Within r²SCAN with HSE06 band edges, Mg substituting for In in In(SeO3)(OH) (P-1) (Wyckoff position 2i (0.31, 0.69, 0.49), at the chemical potential limit that most favours the defect) (remark: further charges may be stable) is found to have a formation energy with Fermi level at valence band top (charge +2) of 0.70 eV, a formation energy with Fermi level at valence band top (charge +1) of 1.02 eV and a formation energy with Fermi level at valence band top (charge -1) of 2.90 eV.
A vacancy on the Se sublattice in BaLaAuTeSe2 (Cmcm) (at the chemical potential limit most favorable to the defect) was studied in r²SCAN+rVV10 with HSE06 band edges (remark: further charges may be stable), where its formation energy with Fermi level at valence band top (charge +2) equals 1.39 eV, its formation energy with Fermi level at valence band top (charge +1) equals 1.75 eV and its formation energy with Fermi level at valence band top (charge 0) equals 1.83 eV.
Within r²SCAN with HSE06 band edges, In vacancy in Ra2In2O5 (Ima2) (site 4b at 0.25 0.56 0.02, in the growth that favours it most) (remark: further charges may be stable) is found to have a formation energy with Fermi level at valence band top (charge -3) of 6.99 eV.
Within r²SCAN with HSE06 band edges, a vacancy on the In sublattice in CuAu-type copper indium sulfide (at the chemical potential limit most favorable to the defect) (remark: further charges may be stable) is found to have a formation energy with Fermi level at valence band top (charge 0) of 2.71 eV and a formation energy with Fermi level at valence band top (charge -3) of 4.30 eV.